DFT results

tetragonal Ir₁₀Au₁₆Be₁₄Zn₄Al in I4/m, No. 87 | DFT-r2SCAN | net spin moment 0.00 Bohr magnetons per atom
orthorhombic KCuPaTe₃ in Cmcm, No. 63 | r2SCAN+rVV10 | net spin moment 0.00 Bohr magnetons per atom
BeIn2GeN4 in I-4 | r2SCAN+rVV10 | net spin moment 0.00 Bohr magnetons per atom
monoclinic CdFe₂Br₈ in C2/m, No. 12 | r2SCAN+U+rVV10 | net spin moment 0.00 Bohr magnetons per atom
tetragonal La₂CoN₂ in I4/mmm, No. 139 | r2SCAN+rVV10 (remark: the magnetic order is undecided) | net spin moment 0.00 Bohr magnetons per atom
orthorhombic WV₂CrN₄ in Cmmm, No. 65 | optPBE-vdW | net spin moment 0.52 Bohr magnetons per atom
triclinic AgTiVO₅ in P-1, No. 2 | r2SCAN+rVV10 | net spin moment 0.00 Bohr magnetons per atom
monoclinic ScSb₃O₆ in P2₁, No. 4 | r2SCAN+rVV10 | net spin moment 0.00 Bohr magnetons per atom
triclinic Na₂Ni(CO₃)(PO₄) in P1, No. 1 | r2SCAN+U | net spin moment 0.08 Bohr magnetons per atom
tetragonal Rb₂CuPdF₆ in I4/mmm, No. 139 | r2SCAN+U | net spin moment 0.00 Bohr magnetons per atom
hexagonal In₈W₇Se₂₂ in P-6, No. 174 | DFT-r2SCAN | net spin moment 0.00 Bohr magnetons per atom
Mn2RuSi in Pmmm | optB86b-vdW (remark: doubtful) | net spin moment 0.50 Bohr magnetons per atom
Ni5FeCo4 in P4/mmm, on the lattice of Mn5FeCo4 | rVV10 | net spin moment 1.25 Bohr magnetons per atom
tetragonal BaAu₂Se₂ in I4₁/amd, No. 141 | DFT-r2SCAN | net spin moment 0.00 Bohr magnetons per atom
cubic CaCo₄As₁₂ in Im-3, No. 204 | DFT-r2SCAN | net spin moment 0.11 Bohr magnetons per atom
rhombohedral MnHfO₃ in R-3, No. 148 | SCAN | net spin moment 0.00 Bohr magnetons per atom